Within MS2, AlB2-type ScB2 (P6/mmm) is found to have a formation energy per atom of -0.86 eV/atom. When ScB2 (P6/mmm) is measured, the formation enthalpy is -307 kJ/mol (AlB2 type, solution calorimetry). Within r2SCAN, Sc3Co2B2N3 (#139) is found to have an intensity reflection coefficient at 450 nm of 37 %, an intensity reflection coefficient at 550 nm of 40 %, an intensity reflection coefficient at 633 nm of 36 % and an intensity reflection coefficient at 650 nm of 37 %. YCo2BP (I4mm) was studied in r2SCAN, where its avg. Im ε_inter for λ from 800 to 2500 nm equals 25. The 99Ru Mössbauer spectrum of YRuF6 (R-3) was studied in r2SCAN, where its Ru isomer shift δ (vs. Ru metal) equals -0.78 mm/s, its quadrupolar coupling constant at the Ru nucleus equals 1.61 mm/s, its Ru-site V_zz equals 20.7 ×10²¹ V/m² and its ruthenium electric field gradient (EFG) asymmetry parameter equals 0.00. Valence-band holes in ordered CdTe0.75Se0.25 (#215) was studied in HSE06+SOC, where its Seebeck coefficient α for a doping density of 1e+18/cm³ at 600 K equals 568 μV K⁻¹, its Seebeck coefficient α for a doping density of 1e+19/cm³ at 600 K equals 371 μV K⁻¹, its Seebeck coefficient α for a doping density of 1e+20/cm³ at 600 K equals 186 μV K⁻¹ and its Seebeck coefficient α for a doping density of 1e+21/cm³ at 600 K equals 65 μV K⁻¹. A zinc vacancy in Zn2CaSb2 (#164) was studied in r2SCAN+rVV10 with HSE06 band edges, where its charge-state transition level (0/-) referenced to the VBM equals 0.01 eV, its charge-state transition level (0/-) under the CBM equals 0.49 eV, its charge-state transition level (-/2-) referenced to the VBM equals 0.04 eV and its charge-state transition level (-/2-) under the CBM equals 0.47 eV. Al2CuIr (#67) was studied in r2SCAN (remark: doubtful), where its electron-phonon resistivity at 300 K equals 24.8 μΩ cm. Within r2SCAN, BaPdZnAl (R3m) is found to have a Pd NQCC (absolute value) of 89.7 MHz, a frequency of the uppermost Pd NQR line of 26.9 MHz, a Zn-site V_zz of 9.62 ×10²¹ V/m², a zinc electric field gradient (EFG) asymmetry parameter of 0.00, a Zn NQCC (absolute value) of 28.4 MHz and a frequency of the uppermost Zn NQR line of 8.52 MHz.